Simulation summary

LDA gives Ag3Cu3Pb2 (Pmm2) a unit-cell volume (Z = 1) of 134.4 Å³.